formula; symmetry; theory; dip position in the reflection spectrum [nm]; reflectance at the dip [%]
Ca2PdSi; P21/m; DFT (r2SCAN); 390; 36
La2Pt4Ge3P; Pm; DFT (r2SCAN); 550; 39
Ti3Mn2; P4/mmm; DFT (r2SCAN); 560; 47
Y3Ni2Si4; C2/m; DFT (r2SCAN); 490; 33
Sc2Fe3Ru; R-3m; DFT (r2SCAN); 410; 51
Sr2CaCu2; P4/mbm; DFT (r2SCAN); 410; 45
Mg2TiTaN4; P2/m; DFT (r2SCAN); 750; 7
InGaTe; P3m1; r2SCAN+rVV10; 530; 68
CaPt2Ge2; C2/m; DFT (r2SCAN); 420; 37
YHfRu2; P4/mmm; DFT (r2SCAN); 440; 38
BaLaMg2Ru; P4/mmm; DFT (r2SCAN); 690; 40
HfZrRhPd; F-43m; DFT (r2SCAN); 460; 24
SrMgCu; P-62m; DFT (r2SCAN); 430; 50
ScMgAg4; Cmmm; DFT (r2SCAN); 430; 44
Ba8RhPt3; R-3m; r2SCAN+rVV10; 420; 26
Mn2CoNi; P4/mmm; DFT (r2SCAN); 530; 46
Ru9Zn7Sb8; Fm-3m; DFT (r2SCAN); 740; 38
LaAg2SnGe; I4mm; DFT (r2SCAN); 700; 46
Y4PtSe3; Cmmm; DFT (r2SCAN); 410; 21
TbCd2; P6/mmm; DFT (r2SCAN); 440; 42
Sc2Pd6B; P4/mmm; DFT (r2SCAN); 390; 43
HoCu4Ag; F-43m; DFT (r2SCAN); 740; 46
SrScPt2Al; I-4m2; DFT (r2SCAN); 420; 36
Ca3Mg; Pm-3m; DFT (r2SCAN); 720; 73